With r2SCAN+rVV10, we obtain for Cs₂TlAgF₆ [Fm3̄m] a cell volume V of 750.4 Å³ and a number of formula units Z of 4. Calculations on cubic Sc₂O₃ with r²SCAN yield a cell volume V of 951.2 Å³, a number of atoms in the cell of 80 and a volume per atom of 11.89 Å³. With r2SCAN+rVV10, we obtain for TiNiSb [F-43m] a cell volume V (12 atoms) of 204.6 Å³. With GFN1-xTB (tight binding), we obtain for GaAl₅As₆ [Pmm2] a cell volume V (Z = 1) of 264.6 Å³. With r2SCAN+D3(BJ), we obtain for C₁₈H₁₂Cl₄ [P1̄] a cell volume V of 397.7 Å³ and a number of atoms in the cell of 34. Calculations on Ta [Pm3̄n] with r²SCAN yield a cell volume V (8 atoms) of 148.3 Å³ and a volume per atom of 18.54 Å³. Calculations on Cs4Ca2TeS3 [Cm] with PET-OMat-S (machine-learned potential) yield a cell volume V (20 atoms) of 841.2 Å³. With PBEsol, we obtain for Ag₃TiAl₄ [P4/mmm] a cell volume V of 127.9 Å³ and a number of atoms in the cell of 8. Calculations on CaCdAsCl [R3̄m] with PET-OMAD-S+D3(BJ) (machine-learned potential) yield a cell volume V (hexagonal axes, Z = 6) of 550.0 Å³ and a volume per atom of 22.92 Å³. Calculations on RbCuHfN₂ [P4̄m2] with PBE+U yield a cell volume V of 93.86 Å³, a number of atoms in the cell of 5 and a volume per atom of 18.77 Å³. With r²SCAN, we obtain for Cs₄BeBi₂ [R3̄m] a cell volume V (hexagonal axes, 21 atoms) of 1116 Å³. Calculations on ZnSe [P4₂/mnm] with MACE-MPA-0+D3(BJ) (machine-learned potential) yield a cell volume V of 191.8 Å³, a number of formula units Z of 4 and a volume per atom of 23.98 Å³. With r²SCAN, we obtain for Ti₂FeRh₅B₂ [P4/mbm] a cell volume V of 250.8 Å³ and a number of atoms in the cell of 20. Calculations on Pd3Ag [Cmmm] with HSE06 yield a cell volume V of 124.3 Å³ and a number of formula units Z of 2. With r²SCAN, we obtain for Nd₂PdPb [Pnma] a cell volume V of 452.8 Å³ and a number of formula units Z of 4. With LDA, we obtain for Mg₂SeTe [R3̄m] a cell volume V (hexagonal axes) of 266.4 Å³ and a number of formula units Z of 3.